{"compound": "Ga3Rh2RuSc3", "space_group": "P-62m, No. 189", "system": "neutral Ga-on-Rh antisite defect, supercell of 27 atoms", "method": "HSE06", "electronic DOS in a window of about ±0.4 eV centered on the Fermi energy [states/eV per atom]": 0.520}